Computed values

According to r2SCAN meta-GGA, tetragonal SnBe2GeAs4 (I-4) (+2% biaxial strain in the (001) plane, other dimensions held) has a lowest Γ-point phonon frequency excluding acoustic modes (imaginary reported as negative) of 94.63 cm^-1.
According to r2SCAN meta-GGA, tetragonal SnNbBa2O6 (P4/mmm) has a lowest Γ-point phonon frequency excluding acoustic modes (imaginary reported as negative) of -67.18 cm^-1.